Computed values

When amorphous 65.8SiO2–25.5La2O3–8.7Al2O3 (mol%) is calculated with a learned potential, the ρ_mass is 4.064 g/cc, the atomic density (N) is 68.590 atoms/nm³ and the mean coordination number (CN) of cations is 5.251.
We ran r2SCAN+rVV10 on IrAg2BaBr8 (space group P-1, triclinic) and found that its Br 4p orbital occupancy per atom is 5.4 and its centroid of the occupied Br 4p PDOS (EF = 0) is -2.59 eV.
When Au4CuMg2La (space group R-3m, rhombohedral) is calculated with r2SCAN, the lightness in the CIE L*a*b* color space is 85, the CIE 1976 a* coordinate is 0.00, the CIELAB b* is 9 and the CIE 1976 a,b chroma is 9.
We ran HSE06 with spin-orbit coupling where it matters, at 300 K on α-strontium uranate and found that its m*_DOS,e (HSE06) is 15.50 m₀.
We ran r2SCAN on Ru3Mn3V2 (space group R3m, rhombohedral) and found that its computed band gap Eg is 0.00 eV.
We ran r2SCAN on PdY2 (space group I4/mmm, tetragonal) (remark: the magnetic order is undecided) and found that its maximum atomic magnetic moment μ_max is 0.23 Bohr magnetons, its magnetisation μ0M is 0.17 T, its absolute spin polarisation at the Fermi level is 9 % and its min(E_non-FM) − EFM is 3 meV per magnetic atom.
When n-type carriers in NbSr3NaO6 (space group R-3c, rhombohedral) is calculated with HSE06+SOC, the maximum PF/τ at 300 K is 18 ×10¹⁰ W/(m K² s), the maximum PF/τ at 600 K is 27 ×10¹⁰ W/(m K² s) and the maximum PF/τ at 900 K is 29 ×10¹⁰ W/(m K² s).
We ran HSE03 on GaTa3C (space group Cmcm, orthorhombic) and found that its computed band gap Eg is 0.00 eV.